First-principles data

DFT-r2SCAN run on ordered Ba₀.₅Sr₀.₅Zr₀.₅Ti₀.₅O₃ (F4̄3m) finished: unit-cell volume = 535.8 Å³, number of atoms in the cell = 40
r²SCAN+rVV10 run on Ba4 Bi2 O1 (I4/mmm) finished: unit-cell volume (Z = 2) = 516.0 Å³
r²SCAN-L run on D019 WIr3 (P63/mmc) finished: unit-cell volume (8 atoms) = 117.9 Å³
DFT-r2SCAN run on Cr1 Li2 Mn1 O4 (C2/c) finished: unit-cell volume = 284.2 Å³, number of formula units Z = 4, volume per atom = 8.880 Å³
rev-vdW-DF2 run on ferroelectric lithium tantalate (R3c) finished: unit-cell volume (hexagonal axes, 30 atoms) = 318.6 Å³
DFT-r2SCAN run on Ca1 Cr1 F5 (C2/c) finished: unit-cell volume (28 atoms) = 396.8 Å³, volume per atom = 14.17 Å³
r²SCAN+rVV10 run on Ag2 Bi1 Cu1 Se4 (I4̄2m) finished: unit-cell volume (16 atoms) = 416.8 Å³
vdW-DF-cx run on β-brass (CuZn) (Pm3̄m) finished: unit-cell volume = 24.68 Å³, number of atoms in the cell = 2, volume per atom = 12.34 Å³
DFT-r2SCAN run on Cr1 La17 O36 Sc6 (P1) finished: unit-cell volume (Z = 1) = 972.6 Å³
DFT-r2SCAN run on Cr1 F6 Li1 Ni1 (P4₂nm) finished: unit-cell volume = 190.4 Å³, number of atoms in the cell = 18
DFT-PBEsol run on Hf1 Nb3 O8 (R3̄m) finished: unit-cell volume (hexagonal axes, 36 atoms) = 367.1 Å³, volume per atom = 10.20 Å³
MACE-MPA-0 (machine-learned potential) run on Mn2 Pd1 Pt1 (Pmmm) (remark: not the ground state) finished: unit-cell volume (4 atoms) = 60.57 Å³, volume per atom = 15.14 Å³
DFT-r2SCAN run on Cr1 Rh14 Sc1 (P4/mmm) finished: unit-cell volume = 223.4 Å³, number of formula units Z = 1
DFT-PBEsol run on beta-ruthenium tetraphosphide finished: unit-cell volume (15 atoms) = 229.8 Å³
r²SCAN+U run on K3SrCo4O8 (P-4) finished: unit-cell volume = 232.2 Å³, number of atoms in the cell = 16
PBE+U run on Ba1 Fe1 O4 Rh1 (Pmmn) finished: unit-cell volume (Z = 4) = 405.7 Å³
DFT-PBEsol run on iridium ditelluride (Pnnm) finished: unit-cell volume = 143.1 Å³, number of formula units Z = 2
DFT-HSE06 run on Ba2 I6 Sr1 (P6̄2m) finished: unit-cell volume = 366.8 Å³, number of atoms in the cell = 9
DFT-r2SCAN run on Be2 Mg2 Te5 Zn1 (R3m) finished: unit-cell volume (hexagonal axes, Z = 3) = 689.4 Å³
DFT (LDA) run on B2 PdAl finished: unit-cell volume (Z = 1) = 27.49 Å³
r²SCAN+rVV10 run on Ba1 Hg1 Te2 (I4/mcm) finished: unit-cell volume (16 atoms) = 528.2 Å³, volume per atom = 33.01 Å³
DFT-PBEsol run on ordered Ge₀.₅Si₀.₅O₂ (P6₃) finished: unit-cell volume (12 atoms) = 193.9 Å³, volume per atom = 16.16 Å³
DFT-PBEsol run on Cu1 La3 (Imm2) finished: unit-cell volume = 225.3 Å³, number of formula units Z = 2
rev-vdW-DF2 run on ZrNbSe2Te2 (P2/m) finished: unit-cell volume = 158.9 Å³, number of formula units Z = 1